compound, symmetry, theory, volume [Å³/atom]
Zn3Ge5As8, P-4, r²SCAN, 23.4
LiI3, P-62m, r²SCAN+D4, 39.0